{"compound": "hexagonal SnCN2", "space_group": "P63/mmc", "method": "r2SCAN", "nearest neighbours (C–N) [Å]": 1.23, "nearest neighbours (Sn–N) [Å]": 2.58}
{"compound": "orthorhombic AgK3H4", "space_group": "Imm2", "method": "r2SCAN", "nearest neighbours (Ag–H) [Å]": 1.77, "nearest neighbours (K–H) [Å]": 2.48}